Calculated properties

At the r2SCAN + spin-orbit coupling level, Ni₉RhPt₂ (space group P4/mmm, #123) shows a MAE per unit volume of 0.74 MJ/m³, an E_MCA of 0.065 meV per magnetic atom, an anisotropy field of 2.4 T, a κ (magnetic hardness) of 1.25, an upper bound on (BH)_max of 117 kJ/m³ and a spin magnetization of 0.77 T. According to r2SCAN + spin-orbit coupling, cementite-type tricobalt carbide has a MAE per unit volume of 0.60 MJ/m³, an E_MCA of 0.045 meV per magnetic atom, an anisotropy field of 1.2 T, a κ (magnetic hardness) of 0.69, an upper bound on (BH)_max of 320 kJ/m³ and a spin magnetization of 1.27 T. According to r2SCAN + spin-orbit coupling, MnNi₆As (space group P4/mmm, #123) has a MAE per unit volume of -0.21 MJ/m³, an E_MCA of -0.017 meV per magnetic atom and a spin magnetization of 0.91 T.